{"compound": "BaPdGe3", "space_group": "I4mm, tetragonal", "method": "DFT-r2SCAN", "temperature coefficient of resistivity at 300 K [% per K]": 0.35, "specific electrical resistance at 77 K [μΩ cm]": 4.0, "8 nm wire resistivity at 300 K along the best of three axes [μΩ cm]": 34, "current-weighted electron mean free path at 300 K [nm]": 8.0, "Drude momentum relaxation time at 300 K [fs]": 9.0, "electronic contribution to the thermal conductivity at 300 K (Wiedemann–Franz law) [W/(m·K)]": 33}
{"compound": "Pr2Ni2In", "space_group": "P4/mbm, tetragonal", "method": "DFT-r2SCAN", "temperature coefficient of resistivity at 300 K [% per K]": 0.34, "specific electrical resistance at 77 K [μΩ cm]": 10, "8 nm wire resistivity at 300 K along the best of three axes [μΩ cm]": 47, "current-weighted electron mean free path at 300 K [nm]": 3.6, "Drude momentum relaxation time at 300 K [fs]": 7.6, "electronic contribution to the thermal conductivity at 300 K (Wiedemann–Franz law) [W/(m·K)]": 15}
{"compound": "Nb6AlTe", "space_group": "Pm-3", "method": "PBEsol + spin-orbit coupling", "temperature coefficient of resistivity at 300 K [% per K]": 0.37, "specific electrical resistance at 77 K [μΩ cm]": 24, "8 nm wire resistivity at 300 K along the best of three axes [μΩ cm]": 190, "current-weighted electron mean free path at 300 K [nm]": 1.1, "Drude momentum relaxation time at 300 K [fs]": 3.6, "electronic contribution to the thermal conductivity at 300 K (Wiedemann–Franz law) [W/(m·K)]": 4.3}
{"compound": "Ta2MoRh", "space_group": "Fm-3m, cubic", "method": "PBEsol + spin-orbit coupling", "temperature coefficient of resistivity at 300 K [% per K]": 0.35, "specific electrical resistance at 77 K [μΩ cm]": 6.0, "8 nm wire resistivity at 300 K along the best of three axes [μΩ cm]": 45, "current-weighted electron mean free path at 300 K [nm]": 2.9, "Drude momentum relaxation time at 300 K [fs]": 5.5, "electronic contribution to the thermal conductivity at 300 K (Wiedemann–Franz law) [W/(m·K)]": 21}
{"compound": "TbGa3", "space_group": "P63/mmc, hexagonal", "method": "DFT-r2SCAN", "temperature coefficient of resistivity at 300 K [% per K]": 0.35, "specific electrical resistance at 77 K [μΩ cm]": 3.4, "8 nm wire resistivity at 300 K along the best of three axes [μΩ cm]": 17, "current-weighted electron mean free path at 300 K [nm]": 11, "Drude momentum relaxation time at 300 K [fs]": 12, "electronic contribution to the thermal conductivity at 300 K (Wiedemann–Franz law) [W/(m·K)]": 37}
{"compound": "CaPb3", "space_group": "Pm-3m, cubic", "method": "PBEsol + spin-orbit coupling", "temperature coefficient of resistivity at 300 K [% per K]": 0.34, "specific electrical resistance at 77 K [μΩ cm]": 9.9, "8 nm wire resistivity at 300 K along the best of three axes [μΩ cm]": 67, "current-weighted electron mean free path at 300 K [nm]": 7.5, "Drude momentum relaxation time at 300 K [fs]": 9.4, "electronic contribution to the thermal conductivity at 300 K (Wiedemann–Franz law) [W/(m·K)]": 17}
{"compound": "ordered ZrSb0.5As0.25P0.25", "space_group": "P-3m1, trigonal", "method": "PBEsol + spin-orbit coupling", "temperature coefficient of resistivity at 300 K [% per K]": 0.37, "specific electrical resistance at 77 K [μΩ cm]": 5.1, "8 nm wire resistivity at 300 K along the best of three axes [μΩ cm]": 72, "current-weighted electron mean free path at 300 K [nm]": 13, "Drude momentum relaxation time at 300 K [fs]": 27, "electronic contribution to the thermal conductivity at 300 K (Wiedemann–Franz law) [W/(m·K)]": 20}
{"compound": "keithconnite (Pd20Te7)", "method": "DFT-PBEsol", "temperature coefficient of resistivity at 300 K [% per K]": 0.34, "specific electrical resistance at 77 K [μΩ cm]": 21, "8 nm wire resistivity at 300 K along the best of three axes [μΩ cm]": 120, "current-weighted electron mean free path at 300 K [nm]": 2.9, "Drude momentum relaxation time at 300 K [fs]": 8.6, "electronic contribution to the thermal conductivity at 300 K (Wiedemann–Franz law) [W/(m·K)]": 7.5}
{"compound": "ZrSiS", "space_group": "P4/nmm, tetragonal", "method": "DFT-r2SCAN", "temperature coefficient of resistivity at 300 K [% per K]": 0.42, "specific electrical resistance at 77 K [μΩ cm]": 1.4, "8 nm wire resistivity at 300 K along the best of three axes [μΩ cm]": 62, "current-weighted electron mean free path at 300 K [nm]": 27, "Drude momentum relaxation time at 300 K [fs]": 40, "electronic contribution to the thermal conductivity at 300 K (Wiedemann–Franz law) [W/(m·K)]": 38}
{"compound": "SnNb3S6", "space_group": "P6322, hexagonal", "method": "PBEsol + spin-orbit coupling", "temperature coefficient of resistivity at 300 K [% per K]": 0.39, "specific electrical resistance at 77 K [μΩ cm]": 6.3, "8 nm wire resistivity at 300 K along the best of three axes [μΩ cm]": 59, "current-weighted electron mean free path at 300 K [nm]": 6.5, "Drude momentum relaxation time at 300 K [fs]": 17, "electronic contribution to the thermal conductivity at 300 K (Wiedemann–Franz law) [W/(m·K)]": 13}
{"compound": "BaPt3Cu2", "space_group": "P6/mmm", "method": "DFT-r2SCAN", "temperature coefficient of resistivity at 300 K [% per K]": 0.35, "specific electrical resistance at 77 K [μΩ cm]": 3.7, "8 nm wire resistivity at 300 K along the best of three axes [μΩ cm]": 41, "current-weighted electron mean free path at 300 K [nm]": 15, "Drude momentum relaxation time at 300 K [fs]": 20, "electronic contribution to the thermal conductivity at 300 K (Wiedemann–Franz law) [W/(m·K)]": 40}